Calculated properties

Task: estimate the r2SCAN with HSE06 band edges result for RuB2 deposited on CdS(10-10) (remark: this method failed its lab check).
Answer: n-type barrier height 0.17 eV and p-type barrier height 1.99 eV

Task: estimate the PBEsol result for FeRh5Ni2 (I4/mmm).
Answer: net spin moment 0.39 μB/atom

Task: estimate the r2SCAN result for a randomly substituted solid solution of Y0.875Gd0.125VO4 (I4_1/amd).
Answer: mean atomic volume 13.4 Å³ per atom

Task: estimate the r2SCAN + SOC result for mobile electrons in silicon disulfide (SiS2) (P2_1/c).
Answer: maximum PF/τ at 300 K 13 ×10¹⁰ W/(m K² s), maximum PF/τ at 600 K 35 ×10¹⁰ W/(m K² s) and maximum PF/τ at 900 K 58 ×10¹⁰ W/(m K² s)